First-principles data

[DFT-LDA] AlZnScO4 (R3m): unit cell volume (hexagonal axes) = 220.5 Å³, number of atoms in the cell = 21
[rev-vdW-DF2] InCuCl4 (I-4): volume of the conventional unit cell = 311.6 Å³, number of formula units Z = 2
[r²SCAN+rVV10] Rb4LaCe3Te8 (R-3m): volume of the conventional unit cell (hexagonal axes, Z = 3) = 1916 Å³, volume per atom = 39.92 Å³
[GAM] ZnPo (F-43m): volume of the unit cell (8 atoms) = 287.3 Å³